CrB-type HfAl (Cmcm, no. 63) | r²SCAN | magnetic moment per formula unit 0.00 μB
hexagonal CaLaO(BO₃) (P6̄2c, no. 190) | PBE0 | magnetic moment per formula unit 0.00 μB
trigonal Mg₇In₂ (P3̄1m, no. 162) | r²SCAN | magnetic moment per formula unit 0.00 μB
monoclinic CuCoAuSe₃ (P2₁/c, no. 14) | r²SCAN+rVV10 (remark: the magnetic order is undecided) | magnetic moment per formula unit 0.00 μB
monoclinic Sr₂HfRuO₆ (C2/m, no. 12) | RPBE (remark: another spin order may be lower) | magnetic moment per formula unit 2.00 μB
Co2Pd2Pt5 (P-1) | r²SCAN | magnetic moment per formula unit 6.8 μB
monoclinic Rb₂ReI₂Cl₄ (C2/m, no. 12) | r²SCAN+rVV10 | magnetic moment per formula unit 0.00 μB
monoclinic FePtNi₄ (C2/m, no. 12) | r²SCAN | magnetic moment per formula unit 6.27 μB
tetragonal UNi₂Si₂ (P4/nmm, no. 129) | r²SCAN (remark: not the ground state) | magnetic moment per formula unit 2.66 μB
orthorhombic AcAgSb₂ (Imm2, no. 44) | r²SCAN | magnetic moment per formula unit 0.00 μB
rhombohedral Mo₂RuCo₃ (R3̄m, no. 166) | SCAN (remark: another spin order may be lower) | magnetic moment per formula unit 5.22 μB
monoclinic Zr₂Ni₆Cu (C2/m, no. 12) | r²SCAN | magnetic moment per formula unit 0.00 μB
NpPt2Ge2 (I4/mmm) | LDA (remark: not the ground state) | magnetic moment per formula unit 3.91 μB
cubic FeCr₂Se₄ (Fd3̄m, no. 227) | r²SCAN | magnetic moment per formula unit 2.00 μB
matlockite-type SrClF (P4/nmm) | r²SCAN | magnetic moment per formula unit 0.00 μB
tetragonal BaO₃ (P4̄2₁m, no. 113) | r²SCAN+rVV10 | magnetic moment per formula unit 0.00 μB
Li2SnPoO6 (Pnn2) | r²SCAN | magnetic moment per formula unit 0.00 μB
cubic CuHgCr₄S₈ (F4̄3m, no. 216) | r²SCAN | magnetic moment per formula unit 11.01 μB
orthorhombic LaLu₂Cu₄ (Immm, no. 71) | r²SCAN | magnetic moment per formula unit 0.00 μB
tetragonal LiCrTeS (I4₁md, no. 109) | PBE | magnetic moment per formula unit 0.00 μB
monoclinic Ba₉Cu₂Zn₄O₁₄ (C2/m, no. 12) | HSE06 | magnetic moment per formula unit 0.00 μB
Th2Cu7Ga3 (P2/m) | r²SCAN | magnetic moment per formula unit 0.00 μB
monoclinic Y₂MnO₅ (C2/m, no. 12) | r²SCAN (remark: the magnetic order is undecided) | magnetic moment per formula unit 3.00 μB
LaCo (P63/mmc) | MVS (remark: doubtful) | magnetic moment per formula unit 0.50 μB